formula  symmetry  functional  electronic density of states near the Fermi level (within about 0.2 eV) [states/eV per atom]
Ta4CP  No. 12  HISS  0.320